Q: What does DFT (LDA) give for orthorhombic Cl$_4$HgNa$_2$ (space group Cmmm, No. 65)?
A: The cell volume (Z = 2) is 328.4 Å³.

Task: estimate the DFT-PBEsol result for rhombohedral HIrS$_2$ (space group R3m, No. 160).
Answer: cell volume (hexagonal axes, 12 atoms) 192.2 Å³ and volume per atom 16.01 Å³

Q: What does r²SCAN+rVV10 give for trigonal Cl$_6$CsMgRu (space group P312, No. 149)?
A: The cell volume is 266.5 Å³, the number of formula units Z is 1 and the volume per atom is 29.61 Å³.

Q: What does GFN1-xTB (tight binding) give for rhombohedral Ag$_6$Cu (space group R$\bar{3}$, No. 148)?
A: The cell volume (hexagonal axes, Z = 3) is 383.7 Å³ and the volume per atom is 18.27 Å³.

Q: What does DFT-PBEsol give for TiSi2-type Ge$_2$Ti?
A: The cell volume (24 atoms) is 372.0 Å³ and the volume per atom is 15.50 Å³.

Task: estimate the hybrid DFT (HSE06) result for Pt2AgIn4 (space group R-3m).
Answer: cell volume (hexagonal axes, Z = 3) 466.6 Å³ and volume per atom 22.22 Å³

Task: estimate the GFN1-xTB (tight binding) result for monoclinic AlGa$_3$O$_6$ (space group Cm, No. 8).
Answer: cell volume 222.2 Å³ and number of formula units Z 2

Task: estimate the vdW-DF result for AgAl7 (space group P4/mmm).
Answer: cell volume 139.4 Å³ and number of atoms in the cell 8

Q: What does DFT-PBEsol give for ZrP (space group Fm-3m)?
A: The cell volume is 143.1 Å³ and the number of atoms in the cell is 8.

Q: What does DFT (r2SCAN) give for tetragonal Er$_2$Ni$_2$Sn (space group P4/mbm, No. 127)?
A: The cell volume is 189.7 Å³ and the number of formula units Z is 2.

Task: estimate the DFT-PBEsol result for orthorhombic Ga$_2$ScY (space group Amm2, No. 38).
Answer: cell volume (8 atoms) 170.7 Å³

Task: estimate the rSCAN result for orthorhombic Al$_3$InP$_3$Sb (space group Pmm2, No. 25).
Answer: cell volume 189.8 Å³ and number of formula units Z 1

Q: What does DFT (r2SCAN) give for cubic AsPtS (space group P2$_1$3, No. 198)?
A: The cell volume (12 atoms) is 214.6 Å³ and the volume per atom is 17.88 Å³.

Task: estimate the MACE-MPA-0 (machine-learned potential) result for monoclinic O$_3$W (space group P2$_1$/c, No. 14).
Answer: cell volume (Z = 8) 459.8 Å³ and volume per atom 14.37 Å³

Task: estimate the LC-ωPBE+SOC result for rhombohedral AuPSr$_2$ (space group R3m, No. 160).
Answer: cell volume (hexagonal axes) 388.5 Å³ and number of atoms in the cell 12

Task: estimate the TPSS result for YbPt3B2 (space group P6/mmm).
Answer: cell volume 82.91 Å³ and number of formula units Z 1

Q: What does r²SCAN50 give for tetragonal Ge$_5$S$_2$Se$_3$ (space group I4/mmm, No. 139)?
A: The cell volume is 442.2 Å³ and the number of formula units Z is 2.

Task: estimate the SevenNet-l3i5 (machine-learned potential) result for monoclinic InN$_5$Sc$_4$ (space group C2/m, No. 12).
Answer: cell volume 236.4 Å³ and number of formula units Z 2

Task: estimate the DFT (r2SCAN) result for orthorhombic B$_3$C$_4$Sc$_4$ (space group Cmmm, No. 65).
Answer: cell volume 248.2 Å³, number of atoms in the cell 22 and volume per atom 11.28 Å³

Q: What does DFT-PBE give for B2 MnNi (space group Pm$\bar{3}$m, No. 221)?
A: The cell volume is 24.84 Å³ and the number of formula units Z is 1.

Task: estimate the rev-vdW-DF2 result for rhombohedral GeMgO$_6$Ti$_2$ (space group R3, No. 146).
Answer: cell volume (hexagonal axes) 331.8 Å³, number of formula units Z 3 and volume per atom 11.06 Å³

Task: estimate the DFT-PBE result for cubic AlLi$_7$ (space group Fm$\bar{3}$m, No. 225).
Answer: cell volume (32 atoms) 574.4 Å³

Q: What does DFT (r2SCAN) give for monoclinic BeF$_4$O$_4$P$_2$ (space group C2, No. 5)?
A: The cell volume (Z = 2) is 298.3 Å³.

Q: What does DFT (r2SCAN) give for ZnCu2 (space group I4/mmm)?
A: The cell volume (6 atoms) is 72.92 Å³.